Calculated properties

| compound | space group | method | result |
|---|---|---|---|
| Ba2 I1 O2 S1 Sb1 | P21/m | r2SCAN+rVV10 | electric field gradient Vzz at Sb -32.6 ×10²¹ V/m²; asymmetry parameter η of the Sb EFG tensor 0.06; size of the Sb NMR quadrupolar coupling CQ 429 MHz; Sb NQR frequency ν_NQR (highest line) 128 MHz; electric field gradient Vzz at O 8.22 ×10²¹ V/m²; asymmetry parameter η of the O EFG tensor 0.13 |
| C3 N6 Sc2 | C2/m | DFT (r2SCAN) | electric field gradient Vzz at Sc -0.96 ×10²¹ V/m²; asymmetry parameter η of the Sc EFG tensor 0.25; size of the Sc NMR quadrupolar coupling CQ 5.10 MHz; Sc NQR frequency ν_NQR (highest line) 1.09 MHz |
| K2 Mg3 P4 Si1 | C222 | DFT (r2SCAN) | electric field gradient Vzz at K -0.98 ×10²¹ V/m²; asymmetry parameter η of the K EFG tensor 0.95; size of the K NMR quadrupolar coupling CQ 1.43 MHz; K NQR frequency ν_NQR (highest line) 0.815 MHz; electric field gradient Vzz at Si 0.34 ×10²¹ V/m²; asymmetry parameter η of the Si EFG tensor 0.04 |
| Ga2 Ni5 Pd1 | Pbam | DFT (r2SCAN) | electric field gradient Vzz at Pd -7.23 ×10²¹ V/m²; asymmetry parameter η of the Pd EFG tensor 0.22; size of the Pd NMR quadrupolar coupling CQ 115 MHz; Pd NQR frequency ν_NQR (highest line) 34.3 MHz; electric field gradient Vzz at Ga 0.68 ×10²¹ V/m²; asymmetry parameter η of the Ga EFG tensor 0.79 |
| Mg1 Rh1 Ru1 Zr1 | P4mm | DFT (r2SCAN) | electric field gradient Vzz at Mg -0.06 ×10²¹ V/m²; asymmetry parameter η of the Mg EFG tensor 0.00; size of the Mg NMR quadrupolar coupling CQ 0.272 MHz; Mg NQR frequency ν_NQR (highest line) 0.082 MHz; electric field gradient Vzz at Zr 0.82 ×10²¹ V/m²; asymmetry parameter η of the Zr EFG tensor 0.00 |
| NdAlGe2O7 | P21/c | DFT (r2SCAN) | electric field gradient Vzz at Al -1.63 ×10²¹ V/m²; asymmetry parameter η of the Al EFG tensor 0.54; size of the Al NMR quadrupolar coupling CQ 5.77 MHz; Al NQR frequency ν_NQR (highest line) 1.65 MHz |
| B2 Fe1 | Pmmn | DFT (r2SCAN) | electric field gradient Vzz at Fe 1.55 ×10²¹ V/m²; asymmetry parameter η of the Fe EFG tensor 0.65; electric field gradient Vzz at B -0.63 ×10²¹ V/m²; asymmetry parameter η of the B EFG tensor 0.22; size of the B NMR quadrupolar coupling CQ 0.623 MHz; B NQR frequency ν_NQR (highest line) 0.314 MHz |
| Cu1 H1 O5 Sr1 V1 | P212121 | r2SCAN+U | electric field gradient Vzz at Sr 4.02 ×10²¹ V/m²; asymmetry parameter η of the Sr EFG tensor 0.25; size of the Sr NMR quadrupolar coupling CQ 29.7 MHz; Sr NQR frequency ν_NQR (highest line) 4.92 MHz; electric field gradient Vzz at Cu -15.4 ×10²¹ V/m²; asymmetry parameter η of the Cu EFG tensor 0.51 |
| Mn1 O6 Pb2 Re1 | I4mm | r2SCAN+U | electric field gradient Vzz at Pb -15.8 ×10²¹ V/m²; asymmetry parameter η of the Pb EFG tensor 0.52; electric field gradient Vzz at Mn -0.125 ×10²¹ V/m²; asymmetry parameter η of the Mn EFG tensor 0.00; size of the Mn NMR quadrupolar coupling CQ 1.00 MHz; Mn NQR frequency ν_NQR (highest line) 0.300 MHz |
| Ce1 Cl6 Cs1 Pd1 | C2 | r2SCAN+U | electric field gradient Vzz at Cs -3.38 ×10²¹ V/m²; asymmetry parameter η of the Cs EFG tensor 0.87; size of the Cs NMR quadrupolar coupling CQ 0.280 MHz; Cs NQR frequency ν_NQR (highest line) 0.055 MHz |
| Al1 O1 Y3 | Cmcm | DFT (r2SCAN) | electric field gradient Vzz at Al 2.94 ×10²¹ V/m²; asymmetry parameter η of the Al EFG tensor 0.36; size of the Al NMR quadrupolar coupling CQ 10.4 MHz; Al NQR frequency ν_NQR (highest line) 3.05 MHz; electric field gradient Vzz at O 0.87 ×10²¹ V/m²; asymmetry parameter η of the O EFG tensor 0.28 |
| Cl8 H2 Li1 Pu1 | P-1 | r2SCAN+rVV10 | electric field gradient Vzz at Li 0.018 ×10²¹ V/m²; asymmetry parameter η of the Li EFG tensor 0.24; size of the Li NMR quadrupolar coupling CQ 0.017 MHz; Li NQR frequency ν_NQR (highest line) 0.009 MHz; electric field gradient Vzz at H 2.32 ×10²¹ V/m²; asymmetry parameter η of the H EFG tensor 0.03 |